Calculated properties

Formula; Symmetry; Case; Method; Remark; Result
Ca2Ag2Ga; #12; -; r²SCAN; -; "Ca-3d N(EF) per eV per Ca atom 0.51; Ag-4d N(EF) per eV per Ag atom 0.052; Ga-4s N(EF) per eV per Ga atom 0.037; Ga-4p N(EF) per eV per Ga atom 0.96"
monoclinic HfO2; -; tungsten–strontium defect pair (W_Hf–Sr_Hf); HSE; -; "complex binding energy for Sr_Hf′′ + W_Hf•• ⇌ (Sr_Hf–W_Hf)× (> 0 is attractive) 1.27 eV; complex binding energy for Sr_Hf′′ + W_Hf• ⇌ (Sr_Hf–W_Hf)′ (> 0 is attractive) 0.72 eV; complex binding energy for Sr_Hf′′ + W_Hf× ⇌ (Sr_Hf–W_Hf)′′ (> 0 is attractive) 0.19 eV; complex binding energy for Sr_Hf′′ + W_Hf′ ⇌ (Sr_Hf–W_Hf)′′′ (> 0 is attractive) -0.45 eV"
NaV5S8; #8; -; r²SCAN shifted to the HSE06 gap; -; "computed offset of the absorption onset above the band gap 0.00 eV; direct-transition absorption onset at α = 10 × 10⁴ cm⁻¹ 1.50 eV; coefficient of direct absorption for 589 nm light 25 per μm; ideal solar cell efficiency η (thickness L = 0.5 μm, direct absorption) 32.7 %"
CaBiIn2O6; #146; -; r²SCAN; -; CBM effective mass 0.68 mₑ
BaBi2F12; #2; hole transport; r²SCAN+SOC; The holes are so heavy that they may hop rather than move in bands, which the calculation assumes; "Seebeck coefficient at 900 K and a carrier concentration of 1e+18 cm⁻³ 940 uV/K; Seebeck coefficient at 900 K and a carrier concentration of 1e+19 cm⁻³ 742 uV/K; Seebeck coefficient at 900 K and a carrier concentration of 1e+20 cm⁻³ 544 uV/K; Seebeck coefficient at 900 K and a carrier concentration of 1e+21 cm⁻³ 345 uV/K"
Mg6AgSn5; #65; -; r²SCAN; -; "Mg–Ag nearest-neighbor distance 2.95 angstrom; Mg–Sn nearest-neighbor distance 3.00 angstrom"
TiTaCo5Pt; #25; -; HSE; -; Debye characteristic temperature from elastic data 519.7 K
BaHCl(001)/WSe2(0001) interface; -; -; r²SCAN+rVV10 with HSE06 band edges; -; "band offset VBM(BaHCl) − VBM(WSe2) -1.30 eV; band offset CBM(BaHCl) − CBM(WSe2) 1.72 eV"